Computed values

crystal & space group & system & functional & remark & result \\
\hline
K$_{2}$Li$_{2}$RhO$_{4}$ & C2/m, monoclinic & sodium replacing lithium (NaLi), 25% Na & PBEsol & - & net spin magnetic moment per cell 2 μB; maximum local spin moment 0.523 μB \\
CuAuF5 & C2/c & Cr substituting for Cu, 1 in 4 & HLE17 & - & net spin magnetic moment per cell 5 μB; maximum local spin moment 2.963 μB \\
MnZnF$_{4}$ & Pnc2, orthorhombic & neutral manganese interstitial ($\mathrm{Mn_{i}}$), 24-atom cell & r2SCAN+rVV10 & not the ground state & net spin magnetic moment per cell 25 μB; maximum local spin moment 4.410 μB \\
trigonal Fe$_{3}$B$_{7}$O$_{13}$Cl boracite & - & neutral missing boron atom (VB) (site 3 of 3), 48-atom cell & r2SCAN-L & - & net spin magnetic moment per cell 27 μB; maximum local spin moment 3.857 μB \\
Cu$_{2}$Al$_{2}$SSe$_{3}$ & C2, monoclinic & cobalt replacing copper (CoCu), 25% Co & LDA & - & net spin magnetic moment per cell 2 μB; maximum local spin moment 1.752 μB \\
TiV$_{2}$Se$_{6}$ & - & neutral titanium on the vanadium site ($\mathrm{Ti_{V}}$) in a sheet, 27-atom cell & PBEsol & doubtful & net spin magnetic moment per cell 3.344 μB \\
ZnSnO$_{3}$ & R32, rhombohedral & neutral fluorine at an interstitial site ($\mathrm{F_{i}}$), 40-atom cell & PBEsol & - & net spin magnetic moment per cell 1 μB; maximum local spin moment 0.088 μB \\
Mn$_{3}$Pt & Pm$\bar{3}$m, cubic & lithium replacing manganese (LiMn), 1 in 24 & PBEsol & doubtful: the cells may be in different spin or electronic states, so their differences needn't come from the stated change & net spin magnetic moment per cell 14.03 μB \\